With DFT (r2SCAN), we obtain for Cu2CoSiS4 [I-42m] (remark: not the ground state) a highest spin moment of any atom of 2.346 μ_B.
Calculations on CaPtF6 [R-3m] with hybrid DFT (HSE06) yield a calculated electronic band gap of 4.86 eV.